| Crystal | Space group | System | Method | Atomic volume [Å3/atom] |
|---|---|---|---|---|
| ordered Mg0.75Zn0.25Se | R-3m, no. 166 | at a pressure of 5 GPa | DFT (PBEsol) | 18.5 |